First-principles data

Task: estimate the DFT (r2SCAN) result for Sr6MnN5 [P63/mcm].
Answer: bulk modulus B0 68 GPa

Task: estimate the hybrid DFT (HSE06) result for SnMg₂S₃ [P3m1].
Answer: D_calc 2.827 g/cm^3, average distance from each atom to its closest neighbor 2.496 Å, length of lattice vector a 4.028 Å, unit-cell parameter c 11.02 Å and ⟨dNN⟩ (Sn site, 4-fold coordination) 2.819 Å

Task: estimate the BEEF-vdW result for Y₄CuZn₂Al [R3̄m].
Answer: DOS within ~0.2 eV of EF 0.928 states/eV per atom

Task: estimate the r2SCAN+rVV10 result for amorphous Zn54Ge30Sn16 oxide (remark: a learned potential made the glass).
Answer: mean Born effective charge (BEC) on germanium atoms 3.48 e, mean Born effective charge (BEC) on oxygen atoms -1.94 e, mean Born effective charge (BEC) on tin atoms 3.93 e and mean Born effective charge (BEC) on zinc atoms 2.18 e

Q: What does DFT (r2SCAN) give for Sr₂Rh₃As₄ [P4mm]?
A: The free-carrier plasma frequency is 3.16 eV, the RMS Fermi velocity is 4.28 ×10⁵ m/s, the ρ0 × λ is 22.9 ×10⁻¹⁶ Ω m², the ωp,min is 0.86 eV, the Drude plasma energy (maximum over directions) is 3.82 eV and the ρ0λ along the best axis is 15.6 ×10⁻¹⁶ Ω m².

Q: What does r2SCAN+U give for U(PO₄)Cl [Cmcm]?
A: The uranium 6d occupation number per atom is 1.4, the occupied U 6d band centre relative to the VBM is -4.85 eV, the uranium 5f occupation number per atom is 2.6, the occupied U 5f band centre relative to the VBM is -0.97 eV, the phosphorus 3p occupation number per atom is 1.0 and the occupied P 3p band centre relative to the VBM is -6.62 eV.

Task: estimate the r2SCAN+rVV10 with HSE06 band edges result for Hᵢ in cesium hexachlorogermanate [Fm3̄m] (in the growth regime where the defect forms most readily).
Answer: defect formation enthalpy with the Fermi energy at midgap 0.57 eV

Q: What does DFT (r2SCAN) give for zinc-blende ZnSe [F-43m]?
A: The average linear thermal expansion coefficient at 100 K is 4.0 10⁻⁶/K, the average linear thermal expansion coefficient at 200 K is 7.1 10⁻⁶/K, the average linear thermal expansion coefficient at 300 K is 7.9 10⁻⁶/K, the average linear thermal expansion coefficient at 400 K is 8.2 10⁻⁶/K, the average linear thermal expansion coefficient at 500 K is 8.3 10⁻⁶/K and the average linear thermal expansion coefficient at 700 K is 8.5 10⁻⁶/K.
In experiments on ZnSe (F-43m), the linear thermal expansion coefficient is 7.7 10⁻⁶/K (Kodak Irtran 4).

Q: What does DFT (r2SCAN) give for Sr₂ZnMoO₆ [Fm3̄m]?
A: The average QTAIM atomic volume of Sr is 16.1 Å3, the average QTAIM atomic volume of Zn is 8.1 Å3, the average QTAIM atomic volume of Mo is 8.1 Å3 and the average QTAIM atomic volume of O is 12.7 Å3.

Q: What does r2SCAN+rVV10 give for Mg2In2Se4S [P-3m1] (at 300 K)?
A: The a-axis lattice thermal conductivity is 3.6 W/mK, the b-axis lattice thermal conductivity is 3.6 W/mK and the lattice thermal conductivity κl in the c direction is 0.90 W/mK.

Q: What does r2SCAN+rVV10 give for LiAgHgI₄ [I4̄]?
A: The V/N is 35.9 Å³ per atom.

Q: What does RPA@PBEsol give for RuN4 [P-1] (remark: doubtful: it includes the strain energy of another functional's geometry)?
A: The heat of formation is 0.82 eV per atom.

Q: What does DFT (r2SCAN) give for Sc₃Sn [Pm3̄m]?
A: The shear modulus is 45.7 GPa, the Young's modulus of elasticity is 113 GPa, the negative ratio of transverse to axial strain is 0.23, the D_calc is 4.57 g/cm^3, the hydrostatic bulk modulus is 69.7 GPa and the universal anisotropy index A^U is 0.54.

Q: What does HSE06+SOC give for Zn₂TeSe [P3m1]?
A: The Seebeck coefficient at zero doping and T = 600 K is -457 μV/K and the Seebeck coefficient at zero doping and T = 900 K is -336 μV/K.

Q: What does DFT (r2SCAN) give for Y8Ni2Ru [C2/m]?
A: The magnetic moment per atom is 0.05 μB/atom.

Task: estimate the r2SCAN+rVV10 result for NaLiPbPt₂Ir₄B₇N₇Te₁₂ [P3].
Answer: E_exf 24.7 meV/Å²